Calculated properties

Ac2FeAlO6 (#225) was studied in r2SCAN+U, where its volume of the conventional unit cell equals 482.8 Å³ and its number of formula units Z equals 4. Within r²SCAN, Pd3Al (Fm-3m) is found to have a volume of the conventional unit cell (16 atoms) of 234.2 Å³. Within GGA-PBEsol, HfZrSi2O8 (#119) is found to have a volume of the conventional unit cell of 259.4 Å³ and a number of formula units Z of 2. Mg2CoRhNi4C2 (I4/mmm) was studied in PET-OMat-S (machine-learned potential), where its volume of the conventional unit cell (20 atoms) equals 227.9 Å³. SbBr3 (#12) was studied in PET-MAD-S 1.6+D3(BJ) (machine-learned potential), where its volume of the conventional unit cell equals 534.1 Å³ and its number of atoms in the cell equals 16. Ba4SbTe2Cl (#139) was studied in AM05, where its volume of the conventional unit cell (16 atoms) equals 660.3 Å³. Mg2Sn2STe3 (#99) was studied in PET-OMat-S (machine-learned potential), where its volume of the conventional unit cell equals 227.5 Å³, its number of formula units Z equals 1 and its volume per atom equals 28.44 Å³. Hf4Nb3Pt (#229) was studied in r²SCAN, where its volume of the conventional unit cell (Z = 2) equals 306.6 Å³ and its volume per atom equals 19.16 Å³. Within optB88-vdW, RbK2H2F (I4/mmm) is found to have a volume of the conventional unit cell (Z = 2) of 264.0 Å³. Within r²SCAN, MgZnSn (F-43m) is found to have a volume of the conventional unit cell (Z = 4) of 259.3 Å³. Within GGA-PBEsol, Sb5AlN3P3 (#156) (remark: doubtful: it relaxed to a cell whose proportions differ from the given one's by over 8%) is found to have a volume of the conventional unit cell (12 atoms) of 274.0 Å³ and a volume per atom of 22.83 Å³. Within MACE-MPA-0 (machine-learned potential), Au2HgSnSeTe3 (Cm) is found to have a volume of the conventional unit cell (Z = 2) of 530.5 Å³ and a volume per atom of 33.16 Å³. MoVTe2Se2 (#156) was studied in rev-vdW-DF2, where its volume of the conventional unit cell (6 atoms) equals 135.8 Å³. Ge2SSe (#9) was studied in rev-vdW-DF2, where its volume of the conventional unit cell equals 715.6 Å³ and its number of formula units Z equals 8. Ta2FeB2 (#127) was studied in GGA-PBE, where its volume of the conventional unit cell equals 113.3 Å³ and its number of atoms in the cell equals 10. RbSrPt4 (Cmmm) was studied in DFT-LDA, where its volume of the conventional unit cell equals 259.4 Å³ and its number of formula units Z equals 2.